First-principles data

When cubic O2Th is calculated with BSE on r2SCAN, the linear dichroism of the O K edge is 0.00 Mb and the depth of the O K edge's first peak under the conduction band by the Bethe-Salpeter equation is 1.1 eV.